According to DFT-r2SCAN, BaLaNbO5 in P3 has a magnetic moment per formula unit of 0.00 μB.